At the r2SCAN+rVV10 level, Ba3NbAs3O in Pnma shows an As 4p orbital occupancy per atom of 4.4, a centroid of the occupied As 4p PDOS (E_VBM = 0) of -1.26 eV, an O 2p orbital occupancy per atom of 4.9 and a centroid of the occupied O 2p PDOS (E_VBM = 0) of -4.54 eV.
According to r2SCAN, YAuAl4 intermetallic in Cmcm has an Y 4d orbital occupancy per atom of 2.4, an yttrium 4d band centre (filled states only, Fermi level at zero) of -2.63 eV, an Au 5d orbital occupancy per atom of 9.5, a gold 5d band centre (filled states only, Fermi level at zero) of -6.76 eV, an Al 3p orbital occupancy per atom of 2.2 and an aluminum 3p band centre (filled states only, Fermi level at zero) of -3.95 eV.